We ran r2SCANh on NiCrTiS₄ (Imma) and found that its ΔHf is -1.2 eV/atom.

When GaBiS (C2/m) is calculated with rSCAN (remark: doubtful: it includes the strain energy of another functional's geometry), the ΔHf is -0.4 eV/atom.

We ran optB86b-vdW on corundum-type Mg₄Ta₂O₉ and found that its ΔHf is -3.0 eV/atom.

We ran r2SCAN+U on double perovskite Sr₂NiWO₆ (I4/m) and found that its ΔHf is -2.6 eV/atom.

We ran PET-MAD-S 1.6 (machine-learned potential) on Cd6SeTe3S2 (C2) and found that its ΔHf is -0.5 eV/atom.

We ran r²SCAN on Hf6Ni5Sb8 (I-4) and found that its ΔHf is -0.6 eV/atom.

We ran r²SCAN on Pb₃CdS₃Se (R3m) and found that its ΔHf is -0.7 eV/atom.

We ran HSEsol on NaInTe₂ (I4/mcm) and found that its ΔHf is -0.7 eV/atom.

We ran GGA-PBEsol on BaYCa₂Pt (P4/mmm) and found that its ΔHf is -0.4 eV/atom.

We ran r2SCAN+D4 on HfPo₂ (P-3m1) and found that its ΔHf is -0.7 eV/atom.

When Al₂Se₃ (R-3c) is calculated with r²SCAN, the ΔHf is -0.9 eV/atom. In the lab, Al2Se3 (phase not stated) shows a formation enthalpy of -135 kcal/mol (298 K).

When BaH₂At (Fmmm) is calculated with r2SCAN+rVV10, the ΔHf is -1.0 eV/atom.

When Pd₁₂Au₃Zn (P4/mmm) is calculated with r²SCAN, the ΔHf is -0.1 eV/atom.

We ran r²SCAN on Hf₂ZrV₃N₆ (P-62m) and found that its ΔHf is -1.3 eV/atom.

When LaAu₂Sn₂ (I4/mmm) is calculated with GGA-PBEsol, the ΔHf is -0.6 eV/atom.

When UMn₂Sn₂ (I4/mmm) is calculated with HSE (remark: not the ground state; doubtful: it includes the strain energy of another functional's geometry), the ΔHf is -0.1 eV/atom.

When Sc₆GaP₂S₃ (C2/m) is calculated with r²SCAN, the ΔHf is -1.7 eV/atom.

When NaBaYWO₆ (F-43m) is calculated with BLYP, the ΔHf is -3.0 eV/atom.

We ran BEEF-vdW on Cd₆S₅Se (C2/m) and found that its ΔHf is -0.6 eV/atom.

We ran r²SCAN on Ta₅Nb₃C₄ (P3m1) and found that its ΔHf is -0.7 eV/atom.

We ran r²SCAN on Ba₃SrMg₈ (R3m) and found that its ΔHf is -0.1 eV/atom.

When La₄BiTe₇ (P-4m2) is calculated with r2SCAN+rVV10, the ΔHf is -1.6 eV/atom.

When YPdCu₄ (R3m) is calculated with GGA-PBEsol, the ΔHf is -0.3 eV/atom.

We ran r²SCAN on SrAg₁₀Zn₂ (Fmmm) and found that its ΔHf is -0.1 eV/atom.

When HfTaS2Se2 (C2/m) is calculated with TM (remark: doubtful: it includes the strain energy of another functional's geometry), the ΔHf is -1.2 eV/atom.

We ran r²SCAN on Mg4Ta6Mo6Ga2C9 (C2/m) and found that its ΔHf is -0.4 eV/atom.

When Be₃Zn₃Se₄Te₂ (P3m1) is calculated with r²SCAN, the ΔHf is -0.7 eV/atom.

When CuMgV2O7 (P2/c) is calculated with r²SCAN, the ΔHf is -2.3 eV/atom.

We ran r²SCAN on Hf6Cu7Zn16 (Fm-3m) and found that its ΔHf is -0.2 eV/atom.

We ran r²SCAN on BaEuCu₂S₂F₂ (P4mm) and found that its ΔHf is -2.3 eV/atom.

When La₂Ru₄ZnSi₃ (P-4m2) is calculated with r²SCAN, the ΔHf is -0.7 eV/atom.

We ran r²SCAN on DyAuIn (P-62m) and found that its ΔHf is -0.9 eV/atom.